First-principles data

According to mBEEF, PtBiTe [Pmn2_1, no. 31] has a cell volume V of 153.0 Å³, a number of formula units Z of 2 and a volume per atom of 25.50 Å³.

According to SevenNet-l3i5 (machine-learned potential), Zr2FeCo2 [Immm] has a unit cell volume (10 atoms) of 156.7 Å³.

According to SevenNet-0 (machine-learned potential), ZrTaW2C4 [P2_1/m, no. 11] has a conventional cell volume (Z = 2) of 180.2 Å³.

According to PET-OMat-S (machine-learned potential), MgTi4SnC2 [P-6m2] has a volume of the unit cell of 122.5 Å³, a number of atoms in the cell of 8 and a volume per atom of 15.32 Å³.